With r²SCAN+rVV10, we obtain for cubic GeTe(100) covered by AlAs(110) a work of separation of 0.552 J/m², a shortest distance across of 2.54 Å and an interface dipole of 0.323 eV.
Calculations on AuIn4Pt2 (R-3m, rhombohedral) with r²SCAN yield a mean Bader charge (Pt) of -1.15 e, a mean Bader charge (Au) of -0.66 e and a mean Bader charge (In) of 0.74 e.
Calculations on Rb4KCd3F12 (Im-3m) with HSE yield a calculated gap of one spin of 6.41 eV.
Calculations on CoF8Y2 (C2/m, monoclinic) with r²SCAN+U yield a nearest neighbours (Co–F) of 1.94 Å and a nearest neighbours (Y–F) of 2.11 Å.
With r²SCAN, we obtain for Ba3NiO4 (R-3c) a bulk modulus of 79 GPa.
Calculations on CaCu5-type Cu5La with r²SCAN yield a permittivity at 633 nm (ε1) of -5.7 and a permittivity at 633 nm (ε2) of 8.3.
Calculations on Ge6Os7Sc4 (Im-3m, cubic) with r²SCAN yield a mean Bader charge (Sc) of 1.64 e, a mean Bader charge (Os) of -0.78 e and a mean Bader charge (Ge) of -0.18 e.
With r²SCAN, we obtain for Au3In (I4/mmm, tetragonal) a unscreened plasma energy of free electrons of 8.19 eV, a least unscreened plasma energy over polarisations of 7.56 eV, a plasmonic quality −ε1/ε2 at 633 nm of 1.4, a sunlight absorbed by an opaque piece of 21 %, a daylight through a 10 nm film of 30 % and a width of hyperbolic range of 0.00 eV.